Computed values

Crystal, Space group, System, Theory, Remark, Result
Mg2FeRh4Sn, P4/mmm, -, DFT-r2SCAN, -, optical reflectivity R at 450 nm 56 %; optical reflectivity R at 550 nm 54 %; optical reflectivity R at 633 nm 53 %; optical reflectivity R at 650 nm 53 %
FeZn3, "Pm-3m, No. 221", -, DFT-r2SCAN, -, nearest-neighbour Fe–Zn distance 2.64 Å
Sn5Te6, R-3m, temperature: 300, "Boltzmann equation in PET-MAD, on a structure that the potential relaxed and DFT didn't", "without scattering by electrons; metallic, and in good metals electrons carry most of the heat; the lattice part leaves out scattering by electrons, so may be too high", average phonon thermal conductivity at 300 K from Boltzmann transport with an ML potential 1.50 W/m-K; directionally averaged lattice thermal conductivity κ_L of the isotopically pure crystal at 300 K from the phonon BTE with an ML potential 1.52 W/m-K
V2O3(SeO4)2, "C2/c, No. 15", "S_{O}, 8f (0.1, 0.11, 0.62), at equilibrium with the competing phases the host would decompose into", r²SCAN with HSE06 band edges, further charges may be stable, formation energy in the +1 charge state with the Fermi level at the valence band maximum 3.48 eV; formation energy in the 0 charge state with the Fermi level at the valence band maximum 5.23 eV